DFT results

Within DFT (PBEsol), Au₂RbCsTe₂Se₄ (C2) (uniaxially strained by +1% along [100], zero transverse strain) (remark: without LO-TO splitting) is found to have a highest Γ-point phonon frequency of 228 cm⁻¹. Within MACE-MPA-0 (machine-learned potential), PdLaGe₂Si (I4mm) (-1% isotropic strain within the (100) plane) (remark: without LO-TO splitting) is found to have a highest Γ-point phonon frequency of 310 cm⁻¹. Ca₅Se₄Te (I4/m) was studied in PET-OMAD-S+D3(BJ) (machine-learned potential) (remark: without LO-TO splitting), where its highest Γ-point phonon frequency equals 256 cm⁻¹. Within DFT (r2SCAN), Y₂C₃N₆ (C2/m) (remark: without LO-TO splitting) is found to have a highest Γ-point phonon frequency of 2105 cm⁻¹. GaAuMg₂Se₄ (I4̄2m) was studied in PET-OMat-S (machine-learned potential) (remark: without LO-TO splitting), where its highest Γ-point phonon frequency equals 272 cm⁻¹. Sn₂Te₅ (C2/m) was studied in r²SCAN+rVV10 (remark: without LO-TO splitting), where its highest Γ-point phonon frequency equals 173 cm⁻¹. cesium fluorosulfate (P2₁/c) was studied in DFT (r2SCAN) (remark: without LO-TO splitting), where its highest Γ-point phonon frequency equals 1304 cm⁻¹. Cu₈CoTi₇ (Pmm2) was studied in MACE-MPA-0 (machine-learned potential) (remark: without LO-TO splitting), where its highest Γ-point phonon frequency equals 292 cm⁻¹.